Simulation summary

Compound, Space group, System, Method, Remark, Electron-phonon resistivity at 300 K [μΩ·cm]
CoAsTe, Pmn2₁, -, r2SCAN meta-GGA, doubtful, 31.9
GaSr₂Ba, P4mm, -, DFT (PBEsol), -, 54.4
RuSrB, P4/nmm, -, r2SCAN meta-GGA, -, 19.0
SnMgDy, I4/mmm, -, r2SCAN meta-GGA, -, 25.0
TaPtCoAl, P4mm, -, r2SCAN meta-GGA, -, 14.7
Zr₂N, P3̄1m, in the Zr₂O lattice, DFT (PBEsol), -, 105.6
Zr₄C₂SbS, P6̄m2, -, r2SCAN meta-GGA, -, 33.7
Sc₂SbSe, Pmmn, -, r2SCAN meta-GGA, -, 25.0
CaYCuAg, F-43m, -, DFT (PBEsol), -, 17.5
NbMo5, Cmmm, -, r2SCAN meta-GGA, -, 5.7
Ga₂Ir₂Co₂MnTi, P4̄m2, -, DFT (PBEsol), -, 26.0
Ga₄Ti₂Zr, I4/mmm, -, r2SCAN meta-GGA, -, 35.0
NbZr3, Pmm2, -, DFT (PBEsol), -, 48.6
Nb2Te2Se, P21/m, -, r2SCAN meta-GGA, -, 327.4
In₃Rh, P4₂/mnm, -, r2SCAN meta-GGA, -, 71.0
AlZr₂Mg, P4/mmm, -, r2SCAN meta-GGA, -, 35.0